Computed values

Within r²SCAN+SOC, Ti4CrCo10Ge5 in R-3m is found to have a magnetic anisotropy field H_K of 0.12 T, a magnetic hardness parameter κ of 0.33, a BH_max limit of 45 kJ/m³ and a magnetization due to electron spin of 0.58 T. Co3Ni12Ga intermetallic in P4/mmm was studied in r²SCAN+SOC, where its magnetic anisotropy field H_K equals 1.3 T, its magnetic hardness parameter κ equals 0.83, its BH_max limit equals 177 kJ/m³ and its magnetization due to electron spin equals 0.94 T.